DFT results

1. graţianite (Bi2MnS4), 300 K: DFT (r2SCAN) lattice thermal conductivity within one 100 nm grain (a) 0.95 W/(m K), lattice thermal conductivity within one 100 nm grain (b) 1.9 W/(m K), lattice thermal conductivity within one 100 nm grain (c) 0.56 W/(m K)
2. TeSe (P1), at 600 K: r2SCAN+rVV10 lattice thermal conductivity within one 100 nm grain (a) 0.58 W/(m K), lattice thermal conductivity within one 100 nm grain (b) 0.51 W/(m K), lattice thermal conductivity within one 100 nm grain (c) 1.1 W/(m K)
3. SrMgGe2O6 (C2/c), 600 K: DFT (r2SCAN) lattice thermal conductivity within one 100 nm grain (a) 2.3 W/(m K), lattice thermal conductivity within one 100 nm grain (b) 2.1 W/(m K), lattice thermal conductivity within one 100 nm grain (c) 2.6 W/(m K)
4. SrLa2SnO6 (R-3), 300 K: DFT (r2SCAN) lattice thermal conductivity within one 100 nm grain (a) 2.5 W/(m K), lattice thermal conductivity within one 100 nm grain (b) 2.5 W/(m K), lattice thermal conductivity within one 100 nm grain (c) 1.8 W/(m K)
5. nickel selenate (Cmcm), 300 K: r2SCAN+U lattice thermal conductivity within one 100 nm grain (a) 8.8 W/(m K), lattice thermal conductivity within one 100 nm grain (b) 6.0 W/(m K), lattice thermal conductivity within one 100 nm grain (c) 6.4 W/(m K)
6. VSbO4 (I41md), at 600 K: DFT (r2SCAN) lattice thermal conductivity within one 100 nm grain (a) 8.2 W/(m K), lattice thermal conductivity within one 100 nm grain (b) 8.2 W/(m K), lattice thermal conductivity within one 100 nm grain (c) 9.2 W/(m K)
7. Ba2CdS3 (Pnma), 300 K: r2SCAN+rVV10 lattice thermal conductivity within one 100 nm grain (a) 1.3 W/(m K), lattice thermal conductivity within one 100 nm grain (b) 2.0 W/(m K), lattice thermal conductivity within one 100 nm grain (c) 1.0 W/(m K)
8. ZnSnAsP (Cc), 300 K: DFT (r2SCAN) lattice thermal conductivity within one 100 nm grain (a) 6.4 W/(m K), lattice thermal conductivity within one 100 nm grain (b) 6.1 W/(m K), lattice thermal conductivity within one 100 nm grain (c) 6.7 W/(m K)
9. Sm2O2Te (I4/mmm), 600 K: DFT (r2SCAN) lattice thermal conductivity within one 100 nm grain (a) 3.4 W/(m K), lattice thermal conductivity within one 100 nm grain (b) 3.4 W/(m K), lattice thermal conductivity within one 100 nm grain (c) 0.94 W/(m K)
10. Y2ScInS6 (R3), 300 K: DFT (r2SCAN) lattice thermal conductivity within one 100 nm grain (a) 1.6 W/(m K), lattice thermal conductivity within one 100 nm grain (b) 1.6 W/(m K), lattice thermal conductivity within one 100 nm grain (c) 1.7 W/(m K)
11. BaCaSi (P4/nmm), at 300 K: DFT (r2SCAN) lattice thermal conductivity within one 100 nm grain (a) 2.3 W/(m K), lattice thermal conductivity within one 100 nm grain (b) 2.3 W/(m K), lattice thermal conductivity within one 100 nm grain (c) 1.0 W/(m K)
12. AgGaSnSe4 (I-4), 600 K: r2SCAN+rVV10 lattice thermal conductivity within one 100 nm grain (a) 0.67 W/(m K), lattice thermal conductivity within one 100 nm grain (b) 0.67 W/(m K), lattice thermal conductivity within one 100 nm grain (c) 0.75 W/(m K)
13. SrAuScS3 (P21/m), 300 K: DFT (r2SCAN) (remark: metallic, and in good metals electrons carry most of the heat; the lattice part leaves out scattering by electrons, so may be too high) lattice thermal conductivity within one 100 nm grain (a) 0.88 W/(m K), lattice thermal conductivity within one 100 nm grain (b) 3.6 W/(m K), lattice thermal conductivity within one 100 nm grain (c) 0.70 W/(m K)
14. sodium yttrium sulfate (P21/m), 300 K: DFT (r2SCAN) lattice thermal conductivity within one 100 nm grain (b) 2.0 W/(m K), lattice thermal conductivity within one 100 nm grain (c) 0.89 W/(m K)
15. SrFe3(P2O7)2 (P21/c), at 300 K: r2SCAN+U lattice thermal conductivity within one 100 nm grain (a) 2.4 W/(m K), lattice thermal conductivity within one 100 nm grain (b) 2.1 W/(m K), lattice thermal conductivity within one 100 nm grain (c) 2.4 W/(m K)
16. SrDy2S4 (Pnma), at 300 K: DFT (r2SCAN) lattice thermal conductivity within one 100 nm grain (a) 0.94 W/(m K), lattice thermal conductivity within one 100 nm grain (b) 2.6 W/(m K), lattice thermal conductivity within one 100 nm grain (c) 1.2 W/(m K)
17. Sb2Si3O9 (P63/m), 300 K: r2SCAN+rVV10 lattice thermal conductivity within one 100 nm grain (a) 2.1 W/(m K), lattice thermal conductivity within one 100 nm grain (b) 2.1 W/(m K), lattice thermal conductivity within one 100 nm grain (c) 1.4 W/(m K)
18. MgAs2 (I4122), at 300 K: DFT (r2SCAN) lattice thermal conductivity within one 100 nm grain (a) 3.3 W/(m K), lattice thermal conductivity within one 100 nm grain (b) 3.3 W/(m K), lattice thermal conductivity within one 100 nm grain (c) 5.8 W/(m K)
19. FeGaF6 (R-3), 300 K: r2SCAN+U lattice thermal conductivity within one 100 nm grain (a) 5.9 W/(m K), lattice thermal conductivity within one 100 nm grain (b) 5.9 W/(m K), lattice thermal conductivity within one 100 nm grain (c) 8.0 W/(m K)
20. Zn2ScSbO6 (R3), 300 K: DFT (r2SCAN) lattice thermal conductivity within one 100 nm grain (a) 3.2 W/(m K), lattice thermal conductivity within one 100 nm grain (b) 3.2 W/(m K), lattice thermal conductivity within one 100 nm grain (c) 3.1 W/(m K)
21. HfVSi2O7 (C2), 600 K: r2SCAN+U lattice thermal conductivity within one 100 nm grain (a) 2.7 W/(m K), lattice thermal conductivity within one 100 nm grain (b) 2.5 W/(m K), lattice thermal conductivity within one 100 nm grain (c) 2.8 W/(m K)
22. CaFeF4 (C2/c), at 300 K: r2SCAN+U lattice thermal conductivity within one 100 nm grain (a) 2.8 W/(m K), lattice thermal conductivity within one 100 nm grain (b) 2.1 W/(m K), lattice thermal conductivity within one 100 nm grain (c) 2.5 W/(m K)
23. LiSrSbS3 (P21/c), at 300 K: DFT (r2SCAN) lattice thermal conductivity within one 100 nm grain (a) 1.3 W/(m K), lattice thermal conductivity within one 100 nm grain (b) 1.0 W/(m K), lattice thermal conductivity within one 100 nm grain (c) 0.97 W/(m K)
24. SrFeP2O7 (P21/c), 300 K: r2SCAN+U lattice thermal conductivity within one 100 nm grain (a) 2.0 W/(m K), lattice thermal conductivity within one 100 nm grain (b) 1.9 W/(m K), lattice thermal conductivity within one 100 nm grain (c) 1.5 W/(m K)